First-principles data

Calculations on AgGaLa<sub>2</sub>Se<sub>5</sub> in Cmc2<sub>1</sub> (absolute temperature 300 K) with r²SCAN+rVV10 yield an ω at 50% κ<sub>ph</sub> accumulation of 27 cm^-1 and an ω at 90% κ<sub>ph</sub> accumulation of 123 cm^-1. Calculations on the As<sub>3</sub>SbTe<sub>6</sub> (10-3) surface in P2<sub>1</sub>/m (terminated by a half-occupied layer of Te, with Te, Te and As beneath, from the bulk band edges) with hybrid DFT (HSE06) yield a valence band maximum below the vacuum level of 4.8 eV. With r²SCAN+U, we obtain for Mn<sub>4</sub>Ni<sub>2</sub>O<sub>12</sub>Zn<sub>3</sub> in C2/c an electron occupation of the 2p subshell per oxygen atom of 5.1 and a band center ε_2p − E<sub>VBM</sub> of occupied O states of -4.22 eV. With DFT (r2SCAN), we obtain for O<sub>6</sub>Si<sub>2</sub>Ti in C2/c a largest principal value of the r2SCAN BTE lattice thermal conductivity tensor at 300 K of 14.14 W/m-K. With DFT (r2SCAN), we obtain for N<sub>6</sub>WZr<sub>3</sub> in Cmc2<sub>1</sub> (absolute temperature 300 K) a phononic part of the thermal conductivity for heat flow along the crystallographic a axis of 7.1 W/m-K, a lattice contribution to the b-axis thermal conductivity of 4.6 W/m-K and a c-axis lattice thermal conductivity of 7.7 W/m-K. Calculations on Fe<sub>3</sub>Ge in Fm-3m (ε_[111] = -1.2%, uniaxial) with hybrid DFT (HSE06) yield a lowest zone-center optical phonon frequency (negative if imaginary) of 166.8 cm^-1. Calculations on the (001) surface of Ba3SrMo4O16 in P1 (ending in Ba over O and O and, on the other side, ending in Sr over O) with DFT (r2SCAN) yield a surface energy averaged over both terminations of 0.57 J m⁻² and a tensile surface stress averaged over both faces and all in-plane directions of 0.0 N/m. Calculations on HgS<sub>2</sub>Tl<sub>2</sub> in P-1 with r²SCAN+rVV10 yield an enthalpy of formation of -0.3 eV atom⁻¹.